First-principles data

[RPBE] TiCoSi (space group Pnma), (101) surface: non-dissociative N₂ adsorption energy with the RPBE functional = -0.71 eV
[RPBE] Ca₄YNi₈Si₂(100) slab (space group #88): non-dissociative N₂ adsorption energy with the RPBE functional = -0.81 eV
[RPBE] Zr4PSe5 (space group C2/m), (11-1) surface: non-dissociative N₂ adsorption energy with the RPBE functional = -0.12 eV